{"compound": "VMo3Cu4Al4", "space_group": "No. 107", "method": "DFT-PBEsol", "volume of the unit cell (24 atoms) [Å³]": 328.7}